DFT results

Crystal, Space group, System, Theory, Result
rock-salt HfN, Fm-3m, +1.6% uniaxial strain parallel to [110], PET-OMat-S (machine-learned potential), lowest q = 0 optical phonon frequency ν_opt (minus sign if imaginary) 465.4 cm⁻¹
K2PdTe2, Immm, -, r²SCAN, optical permittivity ε_opt 7.05
B2 MgAu, Pm-3m, -2.4% uniaxial strain along [001], GGA-PBEsol, "lowest q = 0 optical phonon frequency ν_opt (minus sign if imaginary) 202.9 cm⁻¹; ρab (phonon-limited, 300 K) 5.671 uOhm cm; c-axis ρe-ph at 300 K 5.713 uOhm cm; electron-phonon coupling strength λ 0.370; electron mean free path at 300 K 16.57 nm"
Ni2FeSbO6, R3, -, r2SCAN+U, max. atomic moment 3.97 Bohr magnetons
Pa, Fm-3m, -, PET-OMat, thermal pressure coefficient at 300 K from a machine-learning potential 1.80 MPa/K
CsSnH2(HF2)F2, P-1, NSP calculation, r2SCAN+rVV10, calculated density 4.00 g cm⁻³; cohesive energy 3.44 eV atom⁻¹
ScIn2GaN4, R-3m, -, optB88-vdW, electron band mass 0.28 m_e
TbMnWO6, Pna21, -, r2SCAN+U, volume per atom 11.6 Å³ per atom